chalcopyrite BeCN2 (I-42d), compare: structure by PBEsol against the same structure relaxed again -> energy in PBEsol above the lower structure in its try's report 78 meV per atom